Calculated properties

DFT-r2SCAN predicts that Ti2MnRh3 in Cmmm, no. 65 has a slope of ln(magnetic moment) vs. ln(volume) of 0.53 and a bulk modulus of elasticity of 196 GPa.

DFT-r2SCAN gives NpNiAsN in P4/nmm, no. 129 a ρ × λ (worst axis) of 309 ×10⁻¹⁶ Ω m².

DFT-r2SCAN gives BaY4Si5O17 in P21/m, no. 11 a number of 2p electrons per oxygen atom in filled states of 5.1 and a centre of gravity of the occupied O 2p states with respect to the top of the valence band of -2.22 eV.

HSE06 with spin–orbit coupling predicts that a GaAs1−xPx (x = 0.125)/Al0.8125Ga0.1875As0.8125P0.1875 heterostructure (substrate: GaAs0.625P0.375(001)) has a CBO (Al0.8125Ga0.1875As0.8125P0.1875 relative to GaAs0.875P0.125) of -0.139 eV, a VBO (GaAs0.875P0.125 relative to Al0.8125Ga0.1875As0.8125P0.1875) of 0.521 eV, a calculated energy gap of GaAs0.875P0.125 of 1.514 eV and a calculated energy gap of Al0.8125Ga0.1875As0.8125P0.1875 of 1.896 eV.

r²SCAN with spin–orbit coupling gives electron transport in AgScHfS4 in Imma, no. 74 (remark: The undoped crystal's own electrons and holes change the coefficient by 10 μV/K or more up to 10¹⁸ per cm³ at 900 K, and the second set's often at heavier doping and lower temperature too. Those values hang on the gap, and on giving electrons and holes the same relaxation time. r2SCAN usually makes a gap too narrow. HSE06 gives these bands a gap of 1.55 eV) a thermopower at 300 K for a doping level of 1e+18 cm⁻³ of -389 μV/K, a thermopower at 300 K for a doping level of 1e+19 cm⁻³ of -206 μV/K, a thermopower at 300 K for a doping level of 1e+20 cm⁻³ of -97 μV/K and a thermopower at 300 K for a doping level of 1e+21 cm⁻³ of -46 μV/K.

DFT-r2SCAN gives BaAu2Zn2 in I4/mmm a colour parameter L* of 86, an a* value of 1, a yellowness (b*) of 2 and a chroma C* of 2.

HSE06 with spin–orbit coupling gives electron transport in Ca2Ir2Si in C2/c, no. 15 a thermopower at 900 K for a doping level of 1e+18 cm⁻³ of -10 μV/K, a thermopower at 900 K for a doping level of 1e+19 cm⁻³ of -10 μV/K, a thermopower at 900 K for a doping level of 1e+20 cm⁻³ of -10 μV/K and a thermopower at 900 K for a doping level of 1e+21 cm⁻³ of -8 μV/K.

DFT-r2SCAN predicts that CsYMo2O8 in P2/c, no. 13 has a hole polaron level above the VBM of 2.10 eV, a self-trapping energy for holes of 0.73 eV and an energy level above the VBM of a hole self-trapped on O of 2.10 eV.

DFT-r2SCAN gives rhombohedral Ni3Se2 in R32 a reflectivity (450 nm) of 51 %, a reflectivity (550 nm) of 60 %, a reflectivity (633 nm) of 63 % and a reflectivity (650 nm) of 63 %.

r²SCAN+rVV10 predicts that amorphous Hf76La14Al10 oxide (remark: a learned potential made the glass; this method failed its lab check; its conductivities tend to be low) has an Allen–Feldman thermal conductivity κAF at T = 100 K of 0.400 W/m·K, an Allen–Feldman thermal conductivity κAF at T = 150 K of 0.550 W/m·K, an Allen–Feldman thermal conductivity κAF at T = 200 K of 0.664 W/m·K, an Allen–Feldman thermal conductivity κAF at T = 250 K of 0.747 W/m·K, an Allen–Feldman thermal conductivity κAF at T = 400 K of 0.881 W/m·K and an Allen–Feldman thermal conductivity κAF at T = 500 K of 0.923 W/m·K.

DFT-r2SCAN predicts that V2Cr3Ge in P63/mmc, no. 194 has a mean Bader atomic volume of vanadium of 11.3 Å^3, a mean Bader atomic volume of chromium of 12.3 Å^3 and a mean Bader atomic volume of germanium of 16.4 Å^3.

DFT-r2SCAN predicts that ScCu6Al6 in Immm, no. 71 has a mean Bader atomic volume of scandium of 11.7 Å^3, a mean Bader atomic volume of copper of 16.8 Å^3 and a mean Bader atomic volume of aluminum of 11.2 Å^3.